Within a fit to the RPA's screening (on r2SCAN's bands), double perovskite Ca2ScSbO6 is found to have an inverse screening length of 1.45 Å⁻¹.

Zn2Sn2SbAs3 (C2) was studied in a fit to the RPA's screening (on r2SCAN's bands), where its inverse screening length equals 1.16 Å⁻¹.

Ca3Si2O6(OH)2·2H2O (Cc) was studied in a fit to the RPA's screening (on r2SCAN's bands), where its inverse screening length equals 1.41 Å⁻¹.

Within a fit to the RPA's screening (on r2SCAN's bands), the Fr-Au compound FrAu (Fm-3m) is found to have an inverse screening length of 1.08 Å⁻¹.

Al2Ge4O11 (P-1) was studied in a fit to the RPA's screening (on r2SCAN's bands), where its inverse screening length equals 1.34 Å⁻¹.

cassiterite (SnO2) was studied in a fit to the RPA's screening (on r2SCAN's bands), where its inverse screening length equals 1.44 Å⁻¹.

Ba5Ta4O15 (P-3m1) was studied in a fit to the RPA's screening (on r2SCAN's bands), where its inverse screening length equals 1.41 Å⁻¹.

Within a fit to the RPA's screening (on r2SCAN's bands), cubic K2LiAlF6 (Fm-3m) is found to have an inverse screening length of 1.54 Å⁻¹.